Compound, Method, Cell volume V (3 atoms) [Å³]
1T-germanium(IV) sulfide, PET-MAD-S 1.6+D3(BJ) (machine-learned potential), 58.85